Within DFT (r2SCAN), cubic AgGa₄Mg (space group No. 216) is found to have a volume of the unit cell of 442.3 Å³ and a number of formula units Z of 4. L12 Ir₃Nb was studied in DFT (PBEsol), where its volume of the conventional unit cell (4 atoms) equals 58.51 Å³. Within r2SCANh, triclinic F₇Pb₂Y (space group No. 1) is found to have a unit-cell volume of 874.8 Å³ and a number of atoms in the cell of 60. Within r2SCAN+rVV10, orthorhombic SbSc₂Y (space group No. 63) is found to have a unit cell volume (16 atoms) of 405.6 Å³. Within PBE+U, tetragonal O₄V₂Zn (space group No. 88) is found to have a volume of the unit cell of 314.7 Å³ and a number of atoms in the cell of 28. Within MACE-MPA-0 (machine-learned potential), hexagonal C₂SeSnZr₄ (space group No. 187) is found to have a cell volume (Z = 1) of 138.4 Å³ and a volume per atom of 17.30 Å³. tetragonal Ag₂BaBi₂ (space group No. 129) was studied in r2SCAN+rVV10, where its cell volume equals 287.9 Å³ and its number of formula units Z equals 2. monoclinic Co₃F₈ (space group No. 12) was studied in r2SCAN+U, where its volume of the conventional unit cell (Z = 2) equals 269.1 Å³. Within DFT (PBE), GaBP2 (space group P3m1) is found to have a unit cell volume (Z = 1) of 64.16 Å³. Within PET-MAD-S 1.6 (machine-learned potential), cubic Cu₃LiSe₄Ti (space group No. 215) is found to have a volume of the conventional unit cell of 187.2 Å³, a number of formula units Z of 1 and a volume per atom of 20.80 Å³. Within MS-B86bl, rhombohedral AlNTi₂ (space group No. 166) is found to have a unit cell volume (hexagonal axes, Z = 3) of 160.5 Å³. Within PET-OMat-S (machine-learned potential), monoclinic N₅Nb₄Ta (space group No. 12) is found to have a volume of the conventional unit cell (20 atoms) of 221.7 Å³. tetragonal S₂Se₃Sn₅ (space group No. 139) was studied in DFT (r2SCAN), where its volume of the conventional unit cell equals 522.6 Å³ and its number of formula units Z equals 2. Within SevenNet-l3i5+D3(BJ) (machine-learned potential), rhombohedral Bi₂SeTe₂ (space group No. 166) is found to have a unit cell volume (hexagonal axes) of 474.8 Å³ and a number of atoms in the cell of 15. tetragonal CO₂ (carbon dioxide) (space group No. 136) was studied in DFT (LDA), where its unit cell volume equals 73.12 Å³, its number of formula units Z equals 2 and its volume per atom equals 12.19 Å³. Within hybrid DFT (HSE06), monoclinic Ca(SCN)₂ (calcium thiocyanate) (space group No. 15) is found to have a conventional cell volume of 496.7 Å³ and a number of formula units Z of 4. Within DFT (PBEsol), orthorhombic inverse perovskite Ca₃OSi (space group No. 62) is found to have a volume of the unit cell (20 atoms) of 406.7 Å³. A15 GeMo₃ was studied in DFT (r2SCAN), where its unit cell volume (8 atoms) equals 120.2 Å³. Within DFT (r2SCAN), Pt5Ga3 (space group Cmmm) is found to have a cell volume V of 238.1 Å³, a number of atoms in the cell of 16 and a volume per atom of 14.88 Å³. Within PBE+D3(BJ), AlBN2 (space group P-6m2) is found to have a unit cell volume of 44.42 Å³, a number of formula units Z of 1 and a volume per atom of 11.11 Å³. rhombohedral B₆Sb (space group No. 166) was studied in DFT (r2SCAN), where its unit cell volume (hexagonal axes, 42 atoms) equals 433.9 Å³. Within SevenNet-l3i5 (machine-learned potential), ZnAl2Se4 (space group Fd-3m) is found to have a unit cell volume of 1223 Å³, a number of formula units Z of 8 and a volume per atom of 21.84 Å³. trigonal Ga₂Se₅Zn₂ (space group No. 164) was studied in PBE+D3(BJ), where its cell volume V equals 180.5 Å³, its number of atoms in the cell equals 9 and its volume per atom equals 20.06 Å³. trigonal BiCu₈ (space group No. 147) was studied in DFT (r2SCAN), where its volume of the conventional unit cell (72 atoms) equals 1027 Å³.